Computed values

r²SCAN+rVV10 gives SnSb2O7 in C2/c a volume of 12 Å³ per atom.